DFT-PBEsol run on TiAgZn6 [P4/mmm] finished: cell volume (8 atoms) = 115.4 Å³, volume per atom = 14.42 Å³
SevenNet-l3i5 (machine-learned potential) run on RuNbO4 [Cmmm] finished: unit-cell volume = 138.0 Å³, number of atoms in the cell = 12